First-principles data

crystal & symmetry & case & functional & remark & result \\
\hline
Be13Tb & Fm-3c & - & r²SCAN & - & average Bader volume of Tb 16.1 Å³; average Bader volume of Be 9.0 Å³ \\
Fm-3m TiN(100) on P4/nmm PrOCl(001) & - & - & r2SCAN+rVV10 & this method failed a lab check: work of separation & work of interfacial separation 0.496 J m-2 \\
TlMgUCl6 & P-31c & - & HSE06 & - & theoretical E_g^dir 3.10 eV \\
B2Ba2MnO6 & C2/m & - & r2SCAN+U & - & minimum B–O interatomic distance 1.38 Å; minimum Mn–O interatomic distance 2.18 Å; minimum Ba–O interatomic distance 2.74 Å \\
Cu2O6Sr3 & I4/mmm & - & r²SCAN & - & logarithmic volume derivative of the magnetic moment 0.77; inverse volume compressibility 117 GPa \\
C2Sc2Zn & I4/mmm & - & r²SCAN & - & ΔH_f -0.4 eV per atom \\
AgLa2 & P4/mmm & - & PBEsol & - & lowest zone-center optical phonon frequency (negative if imaginary) 41.21 cm⁻¹ \\
Mg6NiO8 & Fm-3m & - & r2SCAN+U shifted to the HSE06 gap & - & photon energy at which the direct absorption coefficient reaches 10 μm⁻¹ 3.67 eV; coefficient of direct absorption for 589 nm light 0.00 per μm; maximum theoretical PV efficiency for a 0.5-micrometer-thick absorber (direct absorption only) 0.9 % \\
Au2BaS4Sn & C222_1 & substitutional vanadium impurity at the tin site, 1 in 4 & HSE06 & - & theoretical largest energy gap near the Fermi level 1.467 eV; theoretical HOMO-LUMO energy gap ΔE_HL 1.467 eV; net magnetic moment of the simulation cell (spin only) 1 Bohr magnetons; maximum site-projected spin moment 1.047 Bohr magnetons \\
AuBr6CuNa2 & P1 & - & r2SCAN+rVV10 & - & ΔH_f -0.9 eV per atom \\
As4Li4Ra3 & Immm & - & r2SCAN+rVV10 & - & shortest As–As distance 2.50 Å; minimum Li–As interatomic distance 2.83 Å; minimum Li–Ra interatomic distance 3.37 Å; minimum Ra–As interatomic distance 3.39 Å \\
alpha-quartz SiO2 & P3221 & +1.2% shear strain between [11-20] and [0001] & MACE-MPA-0 (machine-learned potential) & - & E_strained − E_unstrained 0.316 meV/atom; shear stress 0.627 GPa \\
La3O6Y & R-3 & Y_La defect & r2SCAN with HSE06 band edges & - & number of unpaired electrons in the +2 charge state 0.00; number of unpaired electrons in the +1 charge state 1; number of unpaired electrons in the 0 charge state 0.00; number of unpaired electrons in the -1 charge state 1 \\
Zn3GaAlSe6 & R3 & - & r²SCAN & - & elastic stiffness constant C15 -0.1 GPa \\
NNbO3Sr2 & Cmcm & - & r2SCAN+SOC & The undoped crystal's own electrons and holes change the coefficient by 10 μV/K or more up to 10¹⁸ per cm³ at 900 K, and the second set's often at heavier doping and lower temperature too. Those values hang on the gap, and on giving electrons and holes the same relaxation time. r2SCAN usually makes a gap too narrow. HSE06 gives these bands a gap of 1.52 eV & undoped electrical conductivity over relaxation time along the a axis at 600 K 3.6e-07 ×10¹⁸ per Ω m s; undoped electrical conductivity over relaxation time along the a axis at 900 K 9.7e-06 ×10¹⁸ per Ω m s; σ_bb/τ at zero doping and T = 600 K 0.0011 ×10¹⁸ per Ω m s; σ_bb/τ at zero doping and T = 900 K 0.036 ×10¹⁸ per Ω m s; undoped electrical conductivity over relaxation time along the c axis at 600 K 0.0023 ×10¹⁸ per Ω m s; undoped electrical conductivity over relaxation time along the c axis at 900 K 0.078 ×10¹⁸ per Ω m s \\
Fm-3m CaSe(100) on I4/mmm Ba2SnO4(001) & - & - & r2SCAN+rVV10 & - & work of interfacial separation 1.02 J m-2; closest atomic contact across the interface 2.54 Å; potential step due to the interface dipole 2.49 eV \\
NbSnZr2 & P4/mmm & Mössbauer hyperfine parameters of 119Sn & r²SCAN & - & Sn isomer shift relative to CaSnO3 or SnO2 1.53 mm/s; Sn quadrupole splitting -0.11 mm/s; V_zz at the Sn nucleus 1.32 ×10²¹ V/m²; Sn quadrupolar asymmetry parameter η_Q 0.00 \\
AsBa4OSb & I4mm & - & r2SCAN+rVV10 & - & E_hull 0.0 meV/atom; E_coh per atom 4.33 eV per atom; ρ_calc 5.24 g/cc; E_form (SOC) -1.816 eV per atom \\
Cmcm ZrSi2(001) on I4_1/amd TiO2(112) & - & - & r2SCAN+rVV10 & this method failed a lab check: work of separation & work of interfacial separation 1.17 J m-2 \\
AgInTe2 (silver indium ditelluride) & I-42d & - & r2SCAN+SOC & The undoped crystal's own electrons and holes change the coefficient by 10 μV/K or more up to 10¹⁸ per cm³ at 600 K and up to 10¹⁹ at 900 K, and the second set's often at heavier doping and lower temperature too. Those values, of which some even have their sign reversed, hang on the gap, and on giving electrons and holes the same relaxation time. r2SCAN usually makes a gap too narrow. HSE06 gives these bands a gap of 0.79 eV & thermoelectric power of the undoped crystal at 300 K with density-of-states scattering -679 μV/K; thermoelectric power of the undoped crystal at 600 K with density-of-states scattering -334 μV/K; thermoelectric power of the undoped crystal at 900 K with density-of-states scattering -220 μV/K \\
CuInSe3Ti & Cmcm & - & r²SCAN & - & volume per atom 22 Å³ per atom \\
Tl2HfBr5Cl & I4mm & - & r2SCAN+rVV10 & - & valence-band separation E_v1 − E_v2 0.00 eV \\
As2BeCs2Rb2 & R-3m & - & r2SCAN+rVV10 & - & conduction-band effective mass 0.31 mₑ \\
BCo2SiZr & I4mm & - & r²SCAN & - & shear modulus of elasticity 142 GPa; Young modulus 351 GPa; Poisson's ratio σ 0.24; ρ_calc 7.04 g/cc; inverse volume compressibility 220 GPa; universal elastic anisotropy (A_U) 0.26 \\
C10H8N4O3S & P21 & - & r2SCAN+rVV10 & - & density of states effective mass for electrons 5.5 mₑ; N_C (300 K) 3.2e+20 per cm³; splitting between the lowest and second-lowest conduction bands 0.04 eV; hole mass 10 mₑ; density of states effective mass of holes 14 mₑ; effective density of states for holes at T = 300 K 1.3e+21 per cm³ \\
Ca3N2 (tricalcium dinitride) & Pbcn & - & r2SCAN shifted to the HSE06 gap & - & refractive index n_a at 589 nm 2.57; refractive index at 589 nm for light polarized along b 2.53; real part of the refractive index for E ∥ c at 589 nm 2.60 \\
Cl5CsPu & Immm & - & r2SCAN+U & - & magnetic moment on the plutonium atom 3.84 Bohr magnetons \\
Ag2SeTe3Y2 & Cm & at 300 K & r2SCAN+rVV10 & - & lattice thermal conductivity 0.83 W m⁻¹ K⁻¹; lattice thermal conductivity κ_pure of isotopically pure material 0.83 W m⁻¹ K⁻¹; lattice thermal conductivity at a grain size of 100 nm 0.65 W m⁻¹ K⁻¹; lattice thermal diffusivity α_L 0.57 mm²/s; ρc_v 1.44 MJ/(m³ K); C_v-weighted anharmonic phonon linewidth as % of frequency 6.7 \\
Ba2RhF8 & C2/m & - & r2SCAN shifted to the HSE06 gap & - & theoretical absorption threshold measured from the band-gap energy 0.02 eV; photon energy at which the direct absorption coefficient reaches 10 μm⁻¹ 4.94 eV; coefficient of direct absorption for 589 nm light 0.00 per μm; maximum theoretical PV efficiency for a 0.5-micrometer-thick absorber (direct absorption only) 2.7 % \\
NbV4W & F-43m & on the lattice of MnWV4 & MACE-MPA-0 (machine-learned potential) & - & lowest zone-center optical phonon frequency (negative if imaginary) 152.7 cm⁻¹ \\
amorphous Hf43Ta30Lu27 oxide & - & - & r2SCAN+rVV10 & a learned potential made the glass & Cahill–Pohl κ_min at 300 K 0.84 W m⁻¹ K⁻¹; high-temperature k_min from the Cahill model 0.92 W m⁻¹ K⁻¹; longitudinal speed of sound 4.40 km/s; shear sound velocity 2.33 km/s \\
La13Gd3O24 & P1 & - & r²SCAN & - & minimum Gd–O interatomic distance 2.30 Å; minimum La–O interatomic distance 2.38 Å \\